DFT results

| Crystal | Symmetry | Theory | Result |
|---|---|---|---|
| Ba2Cu2O3 | C2/m | DFT-PBEsol | cell volume 286.8 Å³; number of formula units Z 2; volume per atom 20.49 Å³ |
| Au2In3Sn | P-4m2 | DFT-PBEsol | volume of the unit cell 142.0 Å³; number of formula units Z 1 |
| Au<sub>2</sub>SnSr<sub>2</sub> | C2/m | DFT-PBEsol | unit cell volume (Z = 2) 265.2 Å³; volume per atom 26.52 Å³ |
| Zn2GeSiN4 | I-4 | PET-OMAD-S (machine-learned potential) | unit cell volume 172.1 Å³; number of formula units Z 2 |
| B<sub>12</sub>HLa<sub>2</sub> | P4/mmm | DFT (r2SCAN) | volume of the unit cell 146.5 Å³; number of atoms in the cell 15 |
| Al<sub>5</sub>As<sub>2</sub>NP<sub>2</sub> | R3m | GFN1-xTB (tight binding) | unit cell volume (hexagonal axes, Z = 3) 591.3 Å³; volume per atom 19.71 Å³ |
| Fe<sub>2</sub>HfSe<sub>4</sub>Ti<sub>5</sub>Zr<sub>6</sub> | Cm | DFT (r2SCAN) | unit cell volume 639.3 Å³; number of formula units Z 2; volume per atom 17.76 Å³ |
| hexagonal B<sub>2</sub>Nb | - | DFT (LDA) | volume of the conventional unit cell (Z = 1) 26.67 Å³; volume per atom 8.889 Å³ |